Simulation summary

With r2SCAN with HSE06 band edges, we obtain for indium-site magnesium in calcium indium sulfide [Cccm] (Δμ at the growth limit of lowest defect ΔHf) (remark: further charges may be stable) an E_f(q = 0, EF = E_VBM) of 1.51 eV and an E_f(q = -1, EF = E_VBM) of 2.13 eV.